First-principles data

According to r²SCAN+U, Fe2V3Sb(PO4)6 (space group P1) has a field gradient Vzz (Sb) of 2.30 ×10²¹ V/m², a field gradient's asymmetry (Sb) of 0.66, a quadrupole coupling size (Sb) of 30.2 MHz and a highest NQR line (Sb) of 8.45 MHz.
According to r2SCAN meta-GGA, Ti3MoZn2 (space group No. 123) has a field gradient Vzz (Mo) of 8.53 ×10²¹ V/m², a field gradient's asymmetry (Mo) of 0.01, a quadrupole coupling size (Mo) of 4.54 MHz, a highest NQR line (Mo) of 1.36 MHz, a field gradient Vzz (Zn) of -1.21 ×10²¹ V/m² and a field gradient's asymmetry (Zn) of 0.60.
At the r2SCAN meta-GGA level, Hf2Ni4AlSi3 (space group No. 115) shows a field gradient Vzz (Hf) of 13.7 ×10²¹ V/m², a field gradient's asymmetry (Hf) of 0.51, a quadrupole coupling size (Hf) of 1116 MHz, a highest NQR line (Hf) of 233 MHz, a field gradient Vzz (Al) of -1.08 ×10²¹ V/m² and a field gradient's asymmetry (Al) of 0.00.
At the r2SCAN meta-GGA level, ScZrTiAl (space group No. 129) shows a field gradient Vzz (Sc) of -2.41 ×10²¹ V/m², a field gradient's asymmetry (Sc) of 0.00, a quadrupole coupling size (Sc) of 12.8 MHz, a highest NQR line (Sc) of 2.74 MHz, a field gradient Vzz (Zr) of 2.01 ×10²¹ V/m² and a field gradient's asymmetry (Zr) of 0.00.